DFT-r2SCAN predicts that NbMoAl in Imma has a conventional cell volume (12 atoms) of 196.9 Å³.
r²SCAN+U predicts that Ba3NiTa2O9 in P-3m1 has a unit cell volume (Z = 1) of 204.0 Å³.
PET-OMAD-S+D3(BJ) (machine-learned potential) gives ScInO3 in No. 161 a cell volume (hexagonal axes) of 358.6 Å³ and a number of atoms in the cell of 30.
rev-vdW-DF2 predicts that KAsSeS in No. 8 has a unit cell volume of 223.5 Å³ and a number of formula units Z of 2.
GFN1-xTB (tight binding) predicts that SiC in No. 65 has a cell volume V of 122.6 Å³ and a number of formula units Z of 4.
DFT-PBE gives NaCl-type CdTe a volume of the unit cell (Z = 4) of 227.6 Å³ and a volume per atom of 28.45 Å³.
DFT-r2SCAN predicts that HfVSi in No. 129 has a volume of the unit cell (Z = 2) of 95.04 Å³.
r²SCAN+U gives Li5Fe2O7 in No. 15 a conventional cell volume of 933.0 Å³ and a number of formula units Z of 8.
PET-MAD-S 1.6 (machine-learned potential) predicts that ordered Hf0.5Ti0.5O2 in No. 12 has a unit cell volume (24 atoms) of 307.3 Å³.
EAM (force field) predicts that AgAu5Cu in No. 44 has a unit-cell volume of 227.2 Å³, a number of formula units Z of 2 and a volume per atom of 16.23 Å³.
PET-MAD-S 1.6 (machine-learned potential) predicts that Sn3PbC2Ge2 in No. 160 has a unit cell volume (hexagonal axes) of 542.5 Å³ and a number of formula units Z of 3.
DFT-r2SCAN gives ScOs3C in No. 221 a unit cell volume of 67.95 Å³, a number of formula units Z of 1 and a volume per atom of 13.59 Å³.